Calculated properties

DFT-HSE06 gives KCoP3O9 [P-6c2] an optical permittivity ε$_{opt}$ of 2.45, a n of 1.57, a birefringence of 0.004, a reflectivity below the band gap of 0.049 and an electronic contribution to the polarizability of 14.6 Å³ per formula unit.
DFT-HSE06 predicts that MgZrO3 [R3c] has an optical permittivity ε$_{opt}$ of 3.81, a frequency of the lowest-lying optic mode at the zone centre of 198 cm^-1 and a highest phonon frequency at Γ with the non-analytical term correction of 765 cm^-1.
DFT-HSE06 gives orthorhombic CsLi$_{2}$N$_{3}$H$_{6}$ [Cmcm] an optical permittivity ε$_{opt}$ of 2.69, a n of 1.64, a birefringence of 0.100, a reflectivity below the band gap of 0.059 and an electronic contribution to the polarizability of 10.9 Å³ per formula unit.
DFT-HSE06 gives tetragonal PdNiMgF$_{6}$ [P4$_{2}$nm] an optical permittivity ε$_{opt}$ of 2.46, a n of 1.57, a birefringence of 0.043, a reflectivity below the band gap of 0.049 and an electronic contribution to the polarizability of 8.44 Å³ per formula unit.
r2SCAN and HSE06 predicts that Li<sub>2</sub>MnSnS<sub>4</sub> [Pc, monoclinic] has an optical permittivity ε$_{opt}$ of 4.41, a lattice contribution to the static dielectric constant of 2.58, a n of 2.10, a birefringence of 0.051, a reflectivity below the band gap of 0.126 and an electronic contribution to the polarizability of 22.5 Å³ per formula unit.
DFT-r2SCAN predicts that orthorhombic K$_{2}$SbF$_{5}$ [Cmcm] (remark: has imaginary modes) has an optical permittivity ε$_{opt}$ of 2.29, a lattice contribution to the static dielectric constant of 5.16, a n of 1.51, a birefringence of 0.061, a reflectivity below the band gap of 0.042 and an electronic contribution to the polarizability of 9.71 Å³ per formula unit.
revPBE predicts that tetragonal NH$_{6}$AsO$_{4}$ [I$\bar{4}$2d] has an optical permittivity ε$_{opt}$ of 2.43.
DFT-r2SCAN predicts that monoclinic SnInF$_{7}$ [P2$_{1}$/c] has an optical permittivity ε$_{opt}$ of 2.33, a lattice contribution to the static dielectric constant of 4.60, a n of 1.53, a birefringence of 0.009, a reflectivity below the band gap of 0.043 and an electronic contribution to the polarizability of 8.79 Å³ per formula unit.
r2SCAN+U and HSE06 predicts that tetragonal Mo$_{2}$TaO$_{6}$ [P4$_{2}$nm] (remark: has imaginary modes) has an optical permittivity ε$_{opt}$ of 7.76, a n of 2.79, a birefringence of 0.105, a reflectivity below the band gap of 0.222, an electronic contribution to the polarizability of 17.6 Å³ per formula unit and a maximum polar-mode LO frequency ω$_{LO}$ of 797 cm^-1.
DFT-HSE06 gives rhombohedral NiSr$_{4}$O$_{6}$ [R$\bar{3}$c] an optical permittivity ε$_{opt}$ of 4.42, a n of 2.10, a birefringence of 0.043, a reflectivity below the band gap of 0.126 and an electronic contribution to the polarizability of 19.9 Å³ per formula unit.
r2SCAN+rVV10 and HSE06 predicts that monoclinic VRbP$_{2}$S$_{7}$ [C2] has an optical permittivity ε$_{opt}$ of 4.81, a lattice contribution to the static dielectric constant of 5.74, a n of 2.19, a birefringence of 0.439, a reflectivity below the band gap of 0.140 and an electronic contribution to the polarizability of 35.0 Å³ per formula unit.
DFT-HSE06 predicts that MnWO3F2 [Cmcm] has an optical permittivity ε$_{opt}$ of 3.32, a n of 1.82, a birefringence of 0.186, a reflectivity below the band gap of 0.085 and an electronic contribution to the polarizability of 9.69 Å³ per formula unit.
DFT-HSE06 gives rhombohedral GaSiSe [R$\bar{3}$m] an optical permittivity ε$_{opt}$ of 7.70, a n of 2.77, a birefringence of 0.325, a reflectivity below the band gap of 0.221 and an electronic contribution to the polarizability of 11.5 Å³ per formula unit.
DFT-HSE06 predicts that monoclinic TaBiBa$_{2}$O$_{6}$ has an optical permittivity ε$_{opt}$ of 4.82, a n of 2.20, a birefringence of 0.016, a reflectivity below the band gap of 0.140 and an electronic contribution to the polarizability of 21.1 Å³ per formula unit.
DFT-r2SCAN predicts that tetragonal MgAg$_{2}$GeO$_{4}$ [I$\bar{4}$] has an optical permittivity ε$_{opt}$ of 4.13, a frequency of the lowest-lying optic mode at the zone centre of 45 cm^-1, a highest phonon frequency at Γ with the non-analytical term correction of 786 cm^-1 and a dielectric factor 1/ε∞ − 1/ε0 in the Fröhlich coupling of 0.13932.
DFT-r2SCAN gives rhombohedral TaSr$_{3}$LiO$_{6}$ [R$\bar{3}$c] an optical permittivity ε$_{opt}$ of 3.69, a lattice contribution to the static dielectric constant of 16.9, a n of 1.92, a birefringence of 0.021, a reflectivity below the band gap of 0.099 and an electronic contribution to the polarizability of 17.5 Å³ per formula unit.
In experiments on VO2 (P21/c), the electronic permittivity is 9.7 and the refractive index is 2.51 (at 630 nm). r2SCAN+U and HSE06 predicts that paramontroseite VO$_{2}$ has an optical permittivity ε$_{opt}$ of 5.82, a lattice contribution to the static dielectric constant of 37.0, a n of 2.41, a birefringence of 0.534, a reflectivity below the band gap of 0.171 and an electronic contribution to the polarizability of 4.74 Å³ per formula unit.
DFT-HSE06 predicts that Al3O3N [Pnma] has an optical permittivity ε$_{opt}$ of 3.35, a n of 1.83, a birefringence of 0.009, a reflectivity below the band gap of 0.086 and an electronic contribution to the polarizability of 6.66 Å³ per formula unit.